First-principles data

Task: estimate the r2SCAN result for BaPdZnAl [R3m].
Answer: electrons per atom (filled shells, Al 3p) 2.9 and band centre from the Fermi level (filled shells, Al 3p) -2.41 eV

Task: estimate the r2SCAN result for V₄GeSiC₂ [P6̄m2, hexagonal].
Answer: electrons per atom (filled shells, V 3d) 3.9, band centre from the Fermi level (filled shells, V 3d) -2.88 eV, electrons per atom (filled shells, Ge 4s) 1.4, band centre from the Fermi level (filled shells, Ge 4s) -9.29 eV, electrons per atom (filled shells, Ge 4p) 2.8 and band centre from the Fermi level (filled shells, Ge 4p) -4.02 eV